Computed values

[hybrid DFT (HSE06)] Ta5Mo [P4/mmm]: energy of formation = -0.08 eV/atom
[DFT (r2SCAN)] intermetallic Ba2ZnGa7 [P-4m2, tetragonal]: energy of formation = -0.48 eV/atom
[DFT (r2SCAN)] SiSn [P-4m2]: energy of formation = 0.16 eV/atom
[rev-vdW-DF2] gold aluminum sulfide AuAlS2 [R-3m, rhombohedral]: energy of formation = -0.83 eV/atom
[DFT (r2SCAN)] Ba3GeO [Pm-3m]: energy of formation = -1.50 eV/atom
[PET-OMat-S (machine-learned potential)] zirconium titanium cobalt germanide ZrTi3Co4Ge4 [Cm, monoclinic]: energy of formation = -0.58 eV/atom
[r2SCAN+rVV10] RbGeCl2F [P21/m, monoclinic]: energy of formation = -1.89 eV/atom
[DFT (r2SCAN)] PtAu2Zn [P4mm]: energy of formation = -0.24 eV/atom
[r2SCAN+rVV10] C14H16CuN2O6 [P-1, triclinic]: energy of formation = -0.36 eV/atom
[DFT (PBE)] lutetium nickel carbide LuNiC2 [Amm2, orthorhombic]: energy of formation = -0.31 eV/atom
[hybrid DFT (HSE06)] La2MgO4 [I4/mmm]: energy of formation = -3.18 eV/atom
[DFT (r2SCAN)] intermetallic Ca5Ga2Al3Sn [P-6m2, hexagonal]: energy of formation = -0.54 eV/atom